Simulation summary

| Formula | Symmetry | System | Functional | Remark | Result |
|---|---|---|---|---|---|
| MgScNi | P4/mmm | - | PBEsol+DMFT | - | Sommerfeld parameter γ 5.778 mJ/(mol K²) |
| V3Mn2Ga2 | R-3m | - | r²SCAN | - | formation energy relative to the convex hull 32 meV atom⁻¹; E_coh 4.00 eV per atom; N(EF) 0.19 per eV per atom; γ_bare 3.15 mJ/(mol K²); mass per unit volume 7.04 g/cm3 |
| TiTaPdAu | P4mm | - | r²SCAN | - | formation energy relative to the convex hull 45 meV atom⁻¹; E_coh 5.47 eV per atom; N(EF) 0.42 per eV per atom; γ_bare 4.00 mJ/(mol K²); mass per unit volume 13.38 g/cm3; heat of formation with spin-orbit effects included -0.447 eV per atom |
| tetragonal Zr4InGe7 | I-4m2 | - | r²SCAN | - | formation energy relative to the convex hull 21 meV atom⁻¹; E_coh 4.95 eV per atom; N(EF) 0.23 per eV per atom; γ_bare 6.5 mJ/(mol K²); mass per unit volume 7.32 g/cm3 |
| rock-salt scandium antimonide (ScSb) | Fm-3m | - | PBEsol, harmonic, at constant volume | - | PBEsol harmonic phonon heat capacity CV at 298 K 47.4 J/(mol K) |
| orthorhombic Sr5Ta5O17 | Pnnm | - | r²SCAN | - | formation energy relative to the convex hull 8 meV atom⁻¹; E_coh 6.89 eV per atom; N(EF) 0.09 per eV per atom; γ_bare 5.7 mJ/(mol K²); mass per unit volume 7.19 g/cm3; heat of formation with spin-orbit effects included -3.296 eV per atom |
| monoclinic NaAgCl5 | C2/c | - | r2SCAN+rVV10 | - | formation energy relative to the convex hull 83 meV atom⁻¹; E_coh 2.39 eV per atom; N(EF) 0.10 per eV per atom; γ_bare 1.61 mJ/(mol K²); mass per unit volume 2.52 g/cm3 |
| Na3DyCl6 | P21/c | - | r2SCAN+rVV10 | - | vibrational entropy at 50 K 58 J/(mol K); vibrational entropy at 100 K 152 J/(mol K); vibrational entropy at 200 K 293 J/(mol K); vibrational entropy at 298 K 385 J/(mol K); vibrational entropy at 600 K 555 J/(mol K); vibrational entropy at 1000 K 682 J/(mol K) |
| monoclinic Nb2WS6 | C2/m | - | PBEsol+DMFT | - | Sommerfeld parameter γ 5.931 mJ/(mol K²) |
| TaPt3 | Pmmn | - | r²SCAN | - | heat capacity at 50 K and constant volume 41.2 J/(mol K); heat capacity at 100 K and constant volume 76.8 J/(mol K); heat capacity at 200 K and constant volume 93.2 J/(mol K); heat capacity at 298 K and constant volume 96.8 J/(mol K); heat capacity at 600 K and constant volume 99.2 J/(mol K); heat capacity at 1000 K and constant volume 99.6 J/(mol K) |
| monoclinic CoMn2S4 | C2/m | - | PBEsol+DMFT | not the ground state | Sommerfeld parameter γ 63.000 mJ/(mol K²) |
| cubic La3SnO | Pm-3m | - | r2SCAN+rVV10 | - | formation energy relative to the convex hull 0.0 meV atom⁻¹; E_coh 5.52 eV per atom; N(EF) 0.89 per eV per atom; γ_bare 10.55 mJ/(mol K²); mass per unit volume 7.17 g/cm3; heat of formation with spin-orbit effects included -1.724 eV per atom |
| tetragonal BiIn2S4 | P4/nnc | - | r2SCAN+rVV10 | - | vibrational entropy at 50 K 43.4 J/(mol K); vibrational entropy at 100 K 98.7 J/(mol K); vibrational entropy at 200 K 187.6 J/(mol K); vibrational entropy at 298 K 249.2 J/(mol K); vibrational entropy at 600 K 366.1 J/(mol K); vibrational entropy at 1000 K 454.3 J/(mol K) |
| In2AsP | P-4m2 | - | first-order quasi-harmonic phonons in HSE06 (with r2SCAN's k-mesh correction) | - | KR (300 K, HSE06) 62.0 GPa; average linear thermal expansion coefficient at 300 K (HSE06) 5.1 10⁻⁶/K; HSE06-calculated mean Grüneisen constant at 300 K 0.67; heat capacity at constant pressure at 300 K by HSE06 92.8 J/(mol K); (∂P/∂T)_V at 300 K (HSE06) 0.96 MPa/K; HSE06 volume at 300 K including vibrational effects 27.21 Å3/atom |
| orthorhombic SrCa2Zn2 | Cmmm | - | r2SCAN, harmonic | - | band-edge frequency ratio f_upper/f_lower of the first phononic bandgap calculated with r2SCAN (1 if no gap exists) 1; zero-point energy EZP from r2SCAN phonons 20.5 meV atom⁻¹; S_vib(298 K, r2SCAN) 214.0 J/(mol K) |
| cubic LiCu2Si | Fm-3m | at p = 15 GPa | PET-OMAD-S (machine-learned potential) | - | softest optical mode frequency at q = 0 (negative if unstable) 175.4 cm^-1; coefficient of linear expansion at 300 K averaged over the three principal axes 12.08 10⁻⁶/K; macroscopic Grüneisen parameter at 300 K 1.898; isobaric heat capacity at 300 K 84.68 J/(mol K); third-law entropy at 298.15 K 93.00 J/(mol K) |